Calculated properties

PbBiO2I (space group Cmcm); DFT (r2SCAN); mass per unit volume: 8.35 g/cm^3; energy above the lowest-energy combination of other phases: -49 meV atom⁻¹; cohesive energy: 3.63 eV atom⁻¹